compound; space group; method; result
RbLaPdO3; Imm2; MACE-MPA-0 (machine-learned potential); unit-cell volume (Z = 2) 197.1 Å³
rock-salt SrO; Fm-3m; PBEsol; "cell volume 134.4 Å³; number of formula units Z 4"
Ag2PdO3; R32; r2SCAN; "unit cell volume (hexagonal axes) 962.6 Å³; number of formula units Z 12; volume per atom 13.37 Å³"
Be(N3)Cl; P2/c; r2SCAN+rVV10; "volume of the unit cell 144.3 Å³; number of atoms in the cell 10"
Zr2TiN; P63/mmc; PBEsol; volume of the conventional unit cell (8 atoms) 130.7 Å³
orthorhombic tridymite (silicon dioxide); C2221; PBEsol; "unit cell volume (24 atoms) 369.1 Å³; volume per atom 15.38 Å³"
3R-copper indium oxide; -; PBE; "conventional cell volume (hexagonal axes) 169.5 Å³; number of formula units Z 3"
Ti3Au; P4/mmm; PBEsol; "cell volume 66.14 Å³; number of atoms in the cell 4"
CuAuZnSiSe4; I-4; PBEsol; "unit cell volume (Z = 2) 352.1 Å³; volume per atom 22.01 Å³"
CaMgZn4; F-43m; r2SCAN; conventional cell volume (Z = 4) 429.1 Å³
Li16Tl15CuZn16S32; P1; r2SCANh; cell volume (Z = 1) 1678 Å³
YTe; P63/mmc; r2SCAN; volume of the conventional unit cell (4 atoms) 118.9 Å³